With r2SCAN+U, we obtain for SrNdFeO₄ in I4mm, #107 an E_f of -2.9 eV/atom.
With r²SCAN, we obtain for NbReTe in F-43m, #216 an E_f of 0.0 eV/atom.